Calculated properties

Task: estimate the rSCAN result for TaCu2 (P6/mmm).
Answer: V/N 13.5 Å³ per atom

Task: estimate the r²SCAN+rVV10 result for Bi₂MnEu (I4/mmm).
Answer: DOS-weighted average of E − EF over occupied Bi 6s states -11.02 eV, occupation n_6p per Bi atom 3.6 and DOS-weighted average of E − EF over occupied Bi 6p states -2.59 eV

Task: estimate the r²SCAN result for Sr₅Ba₇ (C2/m).
Answer: cohesive energy of the solid 1.93 eV atom⁻¹ and ρ_calc 3.19 g/cc

Q: What does r²SCAN with HSE06 band edges give for an As_Si center in ordered Mg₀.₅Hg₀.₅SiP₂ (I-4) (crystallographic site 2d, (x, y, z) = (0, 0.5, 0.75))?
A: The full width at half maximum of the emission band at 300 K for hole capture at charge 0 is 0.27 eV.

Task: estimate the r²SCAN+rVV10 with HSE06 band edges result for an orthorhombic PdS₂(001)/tetragonal BiOCl(001) junction.
Answer: valence band offset ΔEv (positive if lower in BiOCl) 2.73 eV

Task: estimate the r²SCAN result for Y₄PNS₂ (P2/m).
Answer: minimum yttrium–nitrogen bond distance d_min 2.52 Å, minimum yttrium–phosphorus bond distance d_min 2.69 Å and minimum yttrium–sulfur bond distance d_min 2.75 Å

Task: estimate the band alignment in G0W0 (on r²SCAN's bands) result for Mg₃Si₄O₁₂(001) (Cc).
Answer: surface G₀W₀ ionization energy (IE) of the lowest-energy facet 10.11 eV and electron affinity χ of the lowest-energy surface from G_0W_0 2.37 eV

Task: estimate the r²SCAN result for Ir₃Co₃W₂ (Pm).
Answer: occupation n_5d per W atom 4.9, DOS-weighted average of E − EF over occupied W 5d states -3.70 eV, occupation n_3d per Co atom 7.8, DOS-weighted average of E − EF over occupied Co 3d states -2.44 eV, occupation n_5d per Ir atom 7.9 and DOS-weighted average of E − EF over occupied Ir 5d states -3.98 eV